Ti2RuCu (space group P4/mmm, #123) by GGA-PBEsol -> cell volume 168.5 Å³, number of atoms in the cell 12, volume per atom 14.04 Å³
FeTa2S6 (space group P-31m) by r2SCAN+rVV10 -> cell volume 177.5 Å³, number of formula units Z 1
TaC (space group P63/mmc) by GGA-PBEsol -> cell volume (4 atoms) 51.58 Å³
δ-Al3Ni2 (space group P-3m1, #164) by GGA-PBEsol -> cell volume 67.46 Å³, number of formula units Z 1